Calculated properties

Compound	Space group	Theory	Result
Li2CrF6	P42/mnm	r2SCAN+U	volume of the conventional unit cell (18 atoms) 183.4 Å³
Bi2PtTl2	No. 100	r2SCAN+rVV10	unit cell volume (10 atoms) 273.1 Å³
Au2Cl3HgI	No. 1	r2SCAN meta-GGA	unit cell volume 214.9 Å³; number of formula units Z 1
K3LuO8Ta2	No. 164	r2SCAN+D3(BJ)-ATM	cell volume V (Z = 1) 236.6 Å³
Ni3Mn2TiO8	Cm	r2SCAN+U	volume of the conventional unit cell 278.3 Å³; number of formula units Z 2
H6KMnNa	No. 216	DFT (PBEsol)	unit cell volume (Z = 4) 459.4 Å³; volume per atom 12.76 Å³
As2Sn3	No. 224	r2SCAN meta-GGA	cell volume V (10 atoms) 306.7 Å³
AuBr6I2Rb	No. 2	r2SCAN+rVV10	unit cell volume 369.3 Å³; number of formula units Z 1; volume per atom 36.93 Å³
Au3Co2Mo3	No. 10	r2SCAN meta-GGA	volume of the conventional unit cell (16 atoms) 242.4 Å³
phi-AgIn2	I4/mcm	DFT (PBE)	volume of the conventional unit cell 280.7 Å³; number of atoms in the cell 12; volume per atom 23.39 Å³
fluorite-type yttrium(II) hydride	-	r2SCAN meta-GGA	volume of the conventional unit cell 140.5 Å³; number of atoms in the cell 12
C2NbSi2TiZr2	No. 25	r2SCAN meta-GGA	unit cell volume 123.2 Å³; number of formula units Z 1
FeO12Pb4RuTa2	No. 139	DFT (PBEsol)	cell volume (40 atoms) 509.1 Å³; volume per atom 12.73 Å³
FrNa2PS4	No. 121	r2SCAN+rVV10	cell volume (Z = 2) 437.9 Å³
Ge2O6Ti	No. 5	DFT (PBEsol)	unit cell volume (Z = 2) 274.3 Å³
TiMo3Co8	P-4m2	PET-OMat-S (machine-learned potential)	unit cell volume 144.5 Å³; number of atoms in the cell 12; volume per atom 12.04 Å³
La3PtRh2	No. 167	r2SCAN meta-GGA	conventional cell volume (hexagonal axes, Z = 6) 915.8 Å³
ScTa2O6	P321	r2SCAN meta-GGA	conventional cell volume (27 atoms) 311.3 Å³
CMgO4Pb	No. 62	HSE06 hybrid DFT	cell volume 365.4 Å³; number of atoms in the cell 28; volume per atom 13.05 Å³
Ru5SiTa2	No. 55	r2SCAN meta-GGA	unit-cell volume (16 atoms) 228.3 Å³
Pd5Te2Tl	No. 139	r2SCAN+rVV10	unit cell volume 325.3 Å³; number of atoms in the cell 16
BaCuIn5	No. 123	WC	cell volume V 180.7 Å³; number of atoms in the cell 7
LaLiSn2	No. 63	DFT (PBEsol)	volume of the conventional unit cell 389.0 Å³; number of atoms in the cell 16
YCo3Al2	P6/mmm	r2SCAN meta-GGA	unit cell volume (Z = 1) 88.50 Å³
AlN (aluminium nitride)	No. 194	PET-MAD-S 1.6 (machine-learned potential)	volume of the unit cell (Z = 2) 33.51 Å³; volume per atom 8.377 Å³
Bi2GeMgTe5	No. 156	r2SCAN meta-GGA	cell volume V 289.6 Å³; number of formula units Z 1; volume per atom 32.18 Å³
BeGe(BO3)2	R-3	r2SCAN meta-GGA	unit cell volume (hexagonal axes) 229.5 Å³; number of formula units Z 3
BC8 elemental silicon	-	r2SCAN meta-GGA	unit cell volume 293.2 Å³; number of atoms in the cell 16
FeBiO4	I41md	PET-OMat-S (machine-learned potential)	volume of the conventional unit cell 305.7 Å³; number of atoms in the cell 24
Hg3Zn3Se3STe2	Cm	Stillinger-Weber (force field)	cell volume V (Z = 2) 640.6 Å³
Ir3La6Pt	No. 11	r2SCAN meta-GGA	unit cell volume (Z = 2) 583.8 Å³; volume per atom 29.19 Å³
MoSeS (molybdenum sulfoselenide)	No. 164	HSE06+D3	unit-cell volume 106.3 Å³; number of formula units Z 2; volume per atom 17.71 Å³